Computed values

Within r2SCAN+rVV10, Cs₂MnHfSe₄ (space group Fddd) is found to have a unit cell volume (64 atoms) of 2279 Å³ and a volume per atom of 35.61 Å³.

LaBiPbSnO₆ (space group R3) was studied in PBEsol, where its unit cell volume (hexagonal axes) equals 466.8 Å³, its number of atoms in the cell equals 30 and its volume per atom equals 15.56 Å³.

CaPtH₆ (space group F-43m) was studied in r2SCAN, where its unit cell volume (32 atoms) equals 357.8 Å³.

Co₂AlSn₂ (space group P-3m1) was studied in BLYP, where its unit cell volume equals 86.83 Å³, its number of formula units Z equals 1 and its volume per atom equals 17.37 Å³.

Cu₈Ga (space group I4/mmm) was studied in GFN1-xTB (tight binding), where its unit cell volume equals 261.5 Å³, its number of atoms in the cell equals 18 and its volume per atom equals 14.53 Å³.

Mg₄Ta₆Mo₆Zn₂C₉ (space group C2/m) was studied in r2SCAN-L, where its unit cell volume (54 atoms) equals 734.4 Å³ and its volume per atom equals 13.60 Å³.

Ba₃Cd₂Sb₄ (space group C2/m) was studied in RPBE, where its unit cell volume equals 663.6 Å³ and its number of atoms in the cell equals 18.

BeGeP₂ (space group Fdd2) was studied in HSE06, where its unit cell volume (Z = 8) equals 554.3 Å³ and its volume per atom equals 17.32 Å³.

Within r2SCAN, La₇RuPt₄ (space group Cm) is found to have a unit cell volume of 698.4 Å³ and a number of atoms in the cell of 24.

Within HSE06+D3, BeAlAsTe (space group R3m) is found to have a unit cell volume (hexagonal axes, Z = 3) of 261.4 Å³ and a volume per atom of 21.78 Å³.

Within r2SCAN+U, cuprite-type Ag₂O is found to have a unit cell volume (Z = 2) of 107.6 Å³ and a volume per atom of 17.94 Å³.

chalcopyrite CuGaTe₂ was studied in PBEsol, where its unit cell volume (16 atoms) equals 428.8 Å³.

SrCaAg2 (space group P4/mmm) was studied in r2SCAN, where its unit cell volume (4 atoms) equals 109.2 Å³.

K₃Ag₃Bi₂ (space group R-3m) was studied in r2SCAN+rVV10, where its unit cell volume (hexagonal axes, Z = 3) equals 744.2 Å³.

Y₂IrPd₃ (space group R-3m) was studied in r2SCAN, where its unit cell volume (hexagonal axes) equals 330.7 Å³ and its number of atoms in the cell equals 18.

ScB₅P₆ (space group P-62m) was studied in LDA, where its unit cell volume (Z = 1) equals 178.1 Å³.

Ba5V5O14 (space group Cm) was studied in r2SCAN+rVV10, where its unit cell volume equals 685.0 Å³ and its number of formula units Z equals 2.

Hf₄Ta₂V₇Mo₅ (space group C2/m) was studied in PBE, where its unit cell volume equals 599.0 Å³ and its number of formula units Z equals 2.

zinc-blende InP (space group F-43m) was studied in GFN1-xTB (tight binding), where its unit cell volume equals 213.4 Å³ and its number of formula units Z equals 4.

BiSb₃Te₆ (space group Pm) was studied in rev-vdW-DF2, where its unit cell volume (Z = 1) equals 336.9 Å³.

Na3Cr2H9 (space group R3) was studied in r2SCAN, where its unit cell volume (hexagonal axes) equals 472.1 Å³ and its number of atoms in the cell equals 42.

Ca₆IrPt₂ (space group P-62m) was studied in r2SCAN, where its unit cell volume (9 atoms) equals 226.9 Å³.

Within r2SCAN, Cu₂BeSiTe₄ (space group P-42m) is found to have a unit cell volume of 200.7 Å³ and a number of formula units Z of 1.

Within optB88-vdW, C (space group Fd-3m) is found to have a unit cell volume (8 atoms) of 46.81 Å³ and a volume per atom of 5.851 Å³.